First-principles data

Task: estimate the DFT-PBEsol result for Ni₇PdFe₄ [Cmmm, no. 65].
Answer: unit-cell volume 265.1 Å³ and number of formula units Z 2

Task: estimate the WC result for Re3Si [Pm-3n].
Answer: cell volume V (Z = 2) 113.4 Å³

Q: What does DFT-r2SCAN give for K₄OBr₂ [C2/m, no. 12]?
A: The volume of the unit cell is 411.0 Å³ and the number of formula units Z is 2.

Task: estimate the DFT-r2SCAN result for Mg15Rh3CuHg2 [C2/m].
Answer: unit cell volume 826.3 Å³, number of formula units Z 2 and volume per atom 19.67 Å³

Q: What does PET-OMat-S+D3(BJ) (machine-learned potential) give for BeZnMg6S8 [Amm2]?
A: The volume of the conventional unit cell (32 atoms) is 662.8 Å³.

Q: What does DFT-r2SCAN give for Sn₂Be₁₂O₁₅ [P3m1, no. 156]?
A: The unit-cell volume (29 atoms) is 234.6 Å³.

Task: estimate the DFT-HSE06 result for NbNaRb₂O₄ [I4̄2m, no. 121].
Answer: unit cell volume 339.5 Å³ and number of atoms in the cell 16

Q: What does DFT-PBEsol give for GaPdLa [P6̄m2, no. 187]?
A: The unit cell volume is 66.35 Å³ and the number of formula units Z is 1.

Q: What does DFT-r2SCAN give for Cu₃PdNi₂P₆ [R3̄, no. 148]?
A: The unit cell volume (hexagonal axes) is 501.3 Å³ and the number of formula units Z is 3.

Task: estimate the rev-vdW-DF2 result for Bi₂AsSe₂ [C2/m, no. 12].
Answer: volume of the conventional unit cell (Z = 4) 556.6 Å³ and volume per atom 27.83 Å³

Task: estimate the PET-OMat-S (machine-learned potential) result for lithium aluminum disulfide (LiAlS₂) [I4̄2d, no. 122].
Answer: unit cell volume 321.6 Å³ and number of formula units Z 4

Q: What does r²SCAN+rVV10 give for Cs4Cd2GeSiTe8 [P-42m]?
A: The volume of the unit cell is 602.1 Å³, the number of formula units Z is 1 and the volume per atom is 37.63 Å³.

Q: What does DFT-HSE06 give for SnHgCuNaSSe₃ [P1, no. 1]?
A: The cell volume V (Z = 1) is 213.4 Å³.

Task: estimate the r²SCAN+U result for Na3MnF6 [P21/c].
Answer: unit cell volume (Z = 2) 247.4 Å³

Task: estimate the DFT-HSE06 result for PbRuLaSi [P2₁/m, no. 11].
Answer: volume of the unit cell (Z = 2) 177.2 Å³

Task: estimate the DFT (LDA) result for Ti₅WC₆ [C2/m, no. 12].
Answer: unit-cell volume (Z = 2) 232.9 Å³

Q: What does DFT-PBE give for TaGaSe₄ [Cmmm, no. 65]?
A: The conventional cell volume is 296.1 Å³, the number of atoms in the cell is 12 and the volume per atom is 24.67 Å³.

Q: What does DFT-r2SCAN give for Al₃Ru₄Mo [I4/mmm, no. 139]?
A: The cell volume V (16 atoms) is 218.3 Å³ and the volume per atom is 13.64 Å³.

Task: estimate the DFT-HSE06 result for BiAs₃O₆ [P4₃32, no. 212].
Answer: volume of the unit cell 1469 Å³ and number of atoms in the cell 80

Task: estimate the DFT-PBE result for DyRhTe [F-43m].
Answer: unit-cell volume 277.8 Å³, number of atoms in the cell 12 and volume per atom 23.15 Å³

Task: estimate the rVV10 result for TiHf₄SSe₉ [Cm, no. 8].
Answer: conventional cell volume 747.3 Å³, number of formula units Z 2 and volume per atom 24.91 Å³

Task: estimate the DFT-PBEsol result for Cs2PdCl6 [Fm-3m].
Answer: unit cell volume (Z = 4) 1050 Å³ and volume per atom 29.17 Å³

Q: What does SCAN give for ZnAgPdPt [Pmmm, no. 47]?
A: The unit-cell volume (4 atoms) is 59.37 Å³.

Q: What does DFT-r2SCAN give for EuMgZnN2 [P3m1]?
A: The unit-cell volume is 67.20 Å³, the number of formula units Z is 1 and the volume per atom is 13.44 Å³.